Calculated properties

crystal	symmetry	method	result
Ga4BiAs3	P-43m	r2SCAN+rVV10	total spin moment 0.00 μB per formula unit
antiperovskite MnFe3N	-	r2SCAN	net moment per formula unit 11.6 μB